First-principles data

PBEsol gives Li₂O₅Y₃ (space group C2/m) an energy of formation of -2.93 eV per atom.